DFT (r2SCAN) gives Cu4 Ga2 Sc1 Ti1 [P4/mmm, No. 123] an optical reflectance for 589 nm light of 62.95 %, a refractive index at 589 nm of 2.547, an imaginary part of the refractive index at 589 nm of 3.862, a refractive index at 193 nm of 1.285 and an imaginary part of the refractive index at 193 nm of 2.529.

r2SCAN+rVV10 predicts that Cu6TiNbTe8 [P-4m2] has an average Bader volume per Cu atom of 16.1 Å3, an average Bader volume per Ti atom of 11.2 Å3, an average Bader volume per Nb atom of 15.8 Å3 and an average Bader volume per Te atom of 35.5 Å3.

MACE-MPA-0 (machine-learned potential) predicts that the (001) surface plane of Ba1 In2 Ir1 [Cmcm, No. 63] (d<sub>slab</sub> = 8.1 Å) has a surface energy of 0.7 J/m^2.

r2SCAN+rVV10 predicts that Ca1 S3 Sn1 [P2<sub>1</sub>/c, No. 14] has a distance to the convex hull of 110 meV/atom, an E<sub>coh</sub> per atom of 4.18 eV atom⁻¹, a density of 3.26 g/cm³ and a ΔE<sub>f</sub> with SOC of -1.195 eV atom⁻¹.

r2SCAN+rVV10 gives Al1 Cl6 Rb3 [P2<sub>1</sub>/c, No. 14] a calculated bandgap energy of 5.5 eV.

r2SCAN+rVV10 predicts that In1 Se3 Si1 [P-31m, No. 162] (temp. 300 K) has a cubic force at classical thermal amplitudes (% of harmonic) of 17, a 4ph percentage of the scattering rate of heat-carrying modes of 5 and a wave-like tunneling share of κ<sub>L</sub> in percent of 4.

r2SCAN, with a whole hole predicts that Mn3 Ni2 O8 [C2/m, No. 12] has an absorption cross-section at the first O K-edge peak with a full core hole of 1.096 Mb, a photon energy of the first O K-edge NEXAFS peak (FCH) of 530.4 eV, an O K-edge E<sub>0</sub> (first inflection, FCH) of 529.8 eV and an energy of the strongest O K-edge peak (full core hole) of 530.4 eV.

DFT (r2SCAN) predicts that Ga1 Ru5 Ti4 [P4/mmm, No. 123] has an interband contribution to ε<sub>2</sub> at 3 eV of 30 and an interband contribution to ε<sub>2</sub> at 5 eV of 14.

r2SCAN+rVV10 gives BaPd2Sb2 [I4/mmm] a percentage change in lattice constant a for a volume change of 1% of 0.31 and a percentage change in lattice constant c for a volume change of 1% of 0.37.

optB88-vdW predicts that Fe5 In1 [P-3m1, No. 164] has a net magnetic moment μ of 1.9 Bohr magnetons per atom.

r2SCAN+rVV10 predicts that Fm-3m HgF<sub>2</sub>(100) on an I4<sub>1</sub>/amd BaCu<sub>2</sub>O<sub>2</sub>(001) substrate has a separation work of 1.75 J/m^2 and a shortest interfacial contact distance of 1.92 Å.

r2SCAN+rVV10 predicts that C4H12AgNS5 [Cc] has an energy spacing of the two uppermost valence bands of 0.40 eV.

r2SCAN+U predicts that Ca2Fe2O7 [Fd-3m] has a plasma energy of 0.67 eV, a Fermi velocity v<sub>F</sub> (rms) of 1.29 ×10⁵ m/s, a product of electrical resistivity ρ and carrier mean free path λ of 163 ×10⁻¹⁶ Ω m² and a spin polarization P of the electric current of 100 %.

r2SCAN+U predicts that CoIBr [Cc] has a shear modulus of elasticity of 5 GPa and a modulus of elasticity in tension of 13 GPa.

r2SCAN+rVV10 and r2SCAN predicts that CuGaGeTe4 [I-4] has an elastic constant C<sub>11</sub> of 60.9 GPa, an elastic constant C<sub>12</sub> of 30.0 GPa, an elastic constant C<sub>13</sub> of 28.6 GPa, an elastic constant C<sub>33</sub> of 60.3 GPa, an elastic constant C<sub>44</sub> of 30.6 GPa and an elastic constant C<sub>66</sub> of 34.8 GPa.

perturbation theory (r2SCAN) gives CuSbTe2 [Pnma] (temperature: 300, bands: hse06, carriers: holes, doping: 19) an ion-clamped dielectric constant passed to AMSET of 19.5.

r2SCAN+rVV10 predicts that C<sub>11</sub>H<sub>15</sub>NO<sub>5</sub> [P-1, No. 2] has an avg. Bader charge (C) of 0.58 e, an avg. Bader charge (H) of 0.06 e, an avg. Bader charge (O) of -1.19 e and an avg. Bader charge (N) of -1.29 e.

hybrid DFT (HSE06) gives Ag1 As5 Ba8 [I-4, No. 82] a calculated smallest direct band-gap energy E<sub>g</sub>,dir of 1.52 eV and a calculated energy gap including spin-orbit interaction of 1.44 eV.

r2SCAN+rVV10 predicts that graphite/monolayer Bi<sub>2</sub>Se<sub>3</sub> has an unrelaxed separation energy per unit area of 0.280 J/m^2, a WF of the contact of 4.325 eV and a sheet-induced vacuum level shift of 0.485 eV.

HSE06 with spin–orbit coupling gives electrons in IrP3O9 [P-1] a (S²σ/τ)_max at room temperature of 6.8 ×10¹⁰ W/(m K² s).

DFT (r2SCAN) predicts that Ni4 P4 Y3 [Immm, No. 71] has an elastic constant C<sub>44</sub> of 88.8 GPa, an elastic constant C<sub>55</sub> of 111 GPa and an elastic constant C<sub>66</sub> of 77.4 GPa.

DFT (r2SCAN) predicts that La2NiSi2 [C2/m] has an elastic constant C<sub>11</sub> of 124 GPa, an elastic constant C<sub>12</sub> of 45.6 GPa, an elastic constant C<sub>13</sub> of 49.7 GPa, an elastic constant C<sub>22</sub> of 129 GPa, an elastic constant C<sub>23</sub> of 44.6 GPa and an elastic constant C<sub>33</sub> of 129 GPa.

DFT (r2SCAN) predicts that a vacancy of Te next to interstitial H in ZnTe [F-43m] (remark: the host may rearrange around v_Te–H_i(-1); v_Te–H_i can rearrange into a lower defect) has a metastable ε(0/−1) − E<sub>v</sub> of 0.60 eV.

r2SCAN+rVV10 predicts that a-Al<sub>28.3</sub>Si<sub>7.1</sub>Ca<sub>3.9</sub>O<sub>60.6</sub> (remark: a learned potential made the glass) has a Cahill-Pohl minimum thermal conductivity at room temperature of 1.3 W/mK, a high-T Cahill-Watson-Pohl minimum thermal conductivity of 1.6 W/mK, a longitudinal acoustic (LA) sound velocity v<sub>LA</sub> of 7.22 km s⁻¹ and a shear wave velocity of 3.98 km s⁻¹.

hybrid DFT (HSE06) predicts that Ag2 As1 Bi1 Se4 [Imma, No. 74] has a calculated smallest direct band-gap energy E<sub>g</sub>,dir of 1.28 eV, a calculated energy gap including spin-orbit interaction of 0.23 eV and a calculated lowest direct bandgap including spin-orbit interaction of 1.18 eV.

G0W0+BSE gives Ca3 O6 Sc2 [I4/mmm, No. 139] (pressure: 6 GPa) an E<sub>b</sub> (lowest direct exciton) of 0.724 eV and a 589 nm refractive index with excitonic contributions included of 1.964.

r2SCAN+DMFT at 600 K with a fixed double counting predicts that ZrFe4Si2 [Pnnm] has a smaller of the magnetic-ion shares of the valence and conduction band edge states in DMFT, taken as 0 when no gap exists or a wide band sets it of 0.00 % and a DMFT lasting moment m averaged over the Fe sites of 1.00 Bohr magnetons.

DFT (r2SCAN) predicts that Bi2 Mg1 O6 Ti1 [R3, No. 146] has an EFG tensor eigenvalue V<sub>zz</sub> for Mg of 0.74 ×10²¹ V/m², an electric field gradient asymmetry η at the magnesium nucleus of 0.00, a magnitude of the Mg quadrupole coupling constant of 3.58 MHz, a maximum magnesium nuclear quadrupole resonance (NQR) frequency of 1.08 MHz, an EFG tensor eigenvalue V<sub>zz</sub> for Ti of 2.61 ×10²¹ V/m² and an electric field gradient asymmetry η at the titanium nucleus of 0.00.

TASK predicts that BeCd5Te6 [P3m1] (+2.4% biaxial strain in the (11-20) plane) has a CBM effective mass of 0.15 m0.

r2SCAN shifted to the HSE06 gap predicts that Ac2 Ba1 Be1 S5 [I4/mcm, No. 140] has an index of refraction at 589 nm for light polarized perpendicular to the c-axis of 2.49 and a real part of the refractive index for E ∥ c at 589 nm of 2.45.

DFT (r2SCAN) predicts that ruthenium on the iridium site in Al1 Co1 Ir1 Ti1 [F-43m, No. 216] (1 out of 8) has a unit-cell parameter a of 5.984 Å, a mean distance between the dopant and its 8 nearest neighbours of 2.574 Å and a ΔV<sub>atom</sub>/V<sub>atom</sub> of -0.362 %.

PET-OMAD-S+D3(BJ) (machine-learned potential) gives Ba1 Ca3 Te5 Zn1 [Cm, No. 8] (remark: without LO-TO splitting) a highest optical phonon frequency at Γ of 220 1/cm.